{"compound": "Au₃CoCu₄Ni₇Pt₁₃", "space_group": "No. 99", "method": "DFT-r2SCAN", "volume of the conventional unit cell (Z = 1) [Å³]": 386.4, "volume per atom [Å³]": 13.80}
{"compound": "sulvanite Cu₃NbTe₄", "method": "DFT-r2SCAN", "volume of the unit cell [Å³]": 212.0, "number of formula units Z": 1}
{"compound": "Se₃TeW₂", "space_group": "No. 156", "method": "PBE+rVV10L", "cell volume [Å³]": 131.7, "number of formula units Z": 1, "volume per atom [Å³]": 21.95}
{"compound": "tetradymite-type Sb₂SeTe₂", "method": "rVV10", "volume of the conventional unit cell (hexagonal axes, Z = 3) [Å³]": 483.3}
{"compound": "AlSSi", "space_group": "No. 166", "method": "r²SCAN+rVV10", "cell volume (hexagonal axes) [Å³]": 385.7, "number of formula units Z": 6, "volume per atom [Å³]": 21.43}
{"compound": "ScTe₂", "space_group": "No. 71", "method": "DFT-r2SCAN", "unit cell volume [Å³]": 330.6, "number of formula units Z": 4}
{"compound": "Ge₂Pd₆Sc", "space_group": "No. 189", "method": "SCAN+rVV10", "unit cell volume (Z = 1) [Å³]": 136.3}
{"compound": "α′-Ag3In", "space_group": "Pm-3m", "method": "r²SCAN+rVV10", "unit cell volume [Å³]": 71.96, "number of atoms in the cell": 4}
{"compound": "NSeZr₂", "space_group": "No. 166", "method": "DFT-PBEsol", "unit cell volume (hexagonal axes) [Å³]": 188.1, "number of atoms in the cell": 12}
{"compound": "TaW₅", "space_group": "No. 65", "method": "EAM (force field)", "cell volume (12 atoms) [Å³]": 193.7}
{"compound": "B₄TaZr", "space_group": "No. 191", "method": "DFT-r2SCAN", "unit cell volume (Z = 1) [Å³]": 57.90}
{"compound": "AlTa₃W₄", "space_group": "No. 139", "method": "DFT-PBE", "unit cell volume [Å³]": 537.9, "number of formula units Z": 4}